compound & symmetry & method & average Bader charge of Ga [e] & average Bader charge of O [e] & average Bader charge of Cl [e] \\
\hline
orthorhombic gallium oxychloride & No. 59 & r2SCAN+rVV10 & 1.91 & -1.32 & -0.59 \\